When hydrogen at an interstitial site in beta-InSe is calculated with HSE06, the trap level Et − Ev (−1/+1) is 0.93 eV and the trap depth Ec − Et (−1/+1) is 0.28 eV.